First-principles data

hybrid DFT (HSE06) predicts that Pb<sub>12</sub>HgZr<sub>11</sub>O<sub>36</sub> (space group P1) has a unit cell volume (Z = 1) of 874.8 Å³.

hybrid DFT (HSE06) gives VNi<sub>2</sub>Si<sub>3</sub> (space group P-4m2) a unit cell volume of 78.56 Å³, a number of atoms in the cell of 6 and a volume per atom of 13.09 Å³.

HSE06+D3 gives C<sub>17</sub>H<sub>22</sub>B<sub>10</sub> (space group P-1) a unit cell volume of 901.6 Å³, a number of formula units Z of 2 and a volume per atom of 9.200 Å³.

SevenNet-0 (machine-learned potential) gives K<sub>2</sub>IrBr<sub>6</sub> (space group C2/m) a unit cell volume (18 atoms) of 603.6 Å³ and a volume per atom of 33.53 Å³.

DFT (PBE) predicts that hexagonal Gd<sub>2</sub>O<sub>3</sub> has a unit cell volume of 72.35 Å³ and a number of formula units Z of 1.

DFT (r2SCAN) gives Au<sub>2</sub>GaBi (space group Pmmn) a unit cell volume of 177.8 Å³ and a number of formula units Z of 2.

DFT (r2SCAN) predicts that Sc<sub>4</sub>SnC<sub>2</sub>Sb (space group P-6m2) has a unit cell volume (8 atoms) of 145.0 Å³.

DFT (PBE) predicts that Y<sub>2</sub>MoRuB<sub>4</sub> (space group Pmn2<sub>1</sub>) has a unit cell volume of 205.8 Å³ and a number of atoms in the cell of 16.

BEEF-vdW predicts that RbGaTe<sub>2</sub> (space group I4/mcm) has a unit cell volume of 591.0 Å³ and a number of atoms in the cell of 16.

DFT (r2SCAN) predicts that Na4TiO(PO4)2 (space group Aem2) has a unit cell volume (Z = 4) of 824.3 Å³ and a volume per atom of 12.88 Å³.

PBE+D3(BJ) predicts that AlTaCl<sub>8</sub> (space group P2) has a unit cell volume of 276.3 Å³ and a number of formula units Z of 1.

DFT (PBEsol) predicts that CaCu<sub>2</sub>GeS<sub>4</sub> (space group I-42m) has a unit cell volume of 319.7 Å³ and a number of atoms in the cell of 16.

DFT (r2SCAN) predicts that Na5Dy4Si4O16F (space group I-4) has a unit cell volume of 718.2 Å³ and a number of formula units Z of 2.

hybrid DFT (HSE06) gives Fr2K2BrCl3 (space group Pm) a unit cell volume of 320.1 Å³, a number of atoms in the cell of 8 and a volume per atom of 40.01 Å³.

PET-OMat-S (machine-learned potential) predicts that Pd<sub>2</sub>Au<sub>3</sub>Sn<sub>2</sub> (space group C2/m) has a unit cell volume (14 atoms) of 261.5 Å³.

DFT (r2SCAN) predicts that BaCa<sub>3</sub>Zr<sub>4</sub>O<sub>12</sub> (space group R3) has a unit cell volume (hexagonal axes) of 808.2 Å³ and a number of formula units Z of 3.